Computed values

Ce3Th2O10 (space group R-3m); r2SCAN meta-GGA; conventional cell volume (hexagonal axes): 626.4 Å³; number of atoms in the cell: 45
Ti8PtCu3 (space group P4/mmm); r2SCAN meta-GGA; conventional cell volume: 184.8 Å³; number of atoms in the cell: 12
Ba2UAu2S5 (space group C2/m); PET-OMat-S+D3(BJ) (machine-learned potential); conventional cell volume (Z = 2): 489.9 Å³
ThMn4Al8 (space group I4/mmm); r2SCAN meta-GGA; conventional cell volume (26 atoms): 415.5 Å³; volume per atom: 15.98 Å³
Ba2TlPCl2 (space group P-6m2); GGA-PBEsol; conventional cell volume (Z = 1): 200.9 Å³; volume per atom: 33.48 Å³
Co4Rh2O9 (space group P-3c1); r2SCAN meta-GGA; conventional cell volume: 273.9 Å³; number of formula units Z: 2
Sc6As3Sb2Bi (space group C2/m); r2SCAN meta-GGA; conventional cell volume: 556.6 Å³; number of atoms in the cell: 24
TiAgZn2 (space group Fm-3m); mBEEF; conventional cell volume (16 atoms): 243.0 Å³
In3Al3GaP2As5 (space group Cm); r2SCAN+D3(BJ)-ATM; conventional cell volume: 674.3 Å³; number of atoms in the cell: 28; volume per atom: 24.08 Å³
ordered Ta0.5Nb0.5N (space group P-3m1); GGA-PBEsol; conventional cell volume (8 atoms): 83.50 Å³
Ga3BNSb3 (space group Cm); r2SCAN meta-GGA; conventional cell volume: 350.4 Å³; number of formula units Z: 2
Cs2PbSb2 (space group Ibam); GGA-PBEsol; conventional cell volume (20 atoms): 944.3 Å³
ordered Zn0.75Hg0.25S (space group Pmm2); GGA-PBEsol; conventional cell volume: 165.1 Å³; number of atoms in the cell: 8; volume per atom: 20.63 Å³
ordered Hf0.5Zr0.5O2 (space group I41/a); r2SCAN meta-GGA; conventional cell volume: 267.0 Å³; number of atoms in the cell: 24
TiPS (space group P4/nmm); optB86b-vdW; conventional cell volume (Z = 2): 88.02 Å³
ZnHgSe2 (space group P3m1); PET-OMat-S (machine-learned potential); conventional cell volume: 108.3 Å³; number of formula units Z: 1
CsYZnTe3 (space group Cmcm); r2SCAN+rVV10; conventional cell volume (24 atoms): 853.7 Å³
α-O; r2SCAN+D3(BJ); conventional cell volume (4 atoms): 65.03 Å³
BaAgO2 (space group Cmmm); HSEsol; conventional cell volume: 128.9 Å³; number of formula units Z: 2; volume per atom: 16.11 Å³
Hf2SnSb3 (space group P21/m); r2SCAN+rVV10; conventional cell volume (12 atoms): 280.6 Å³
HfPt7 (space group Fmmm); r2SCAN meta-GGA; conventional cell volume: 503.9 Å³; number of formula units Z: 4
Sc3WRu4 (space group P4/mmm); r2SCAN meta-GGA; conventional cell volume: 127.2 Å³; number of formula units Z: 1
Cu2NiS3 (space group Cc); r2SCAN meta-GGA; conventional cell volume (Z = 4): 406.6 Å³
zinc-blende GeC (space group F-43m); GGA-PBE; conventional cell volume: 97.80 Å³; number of formula units Z: 4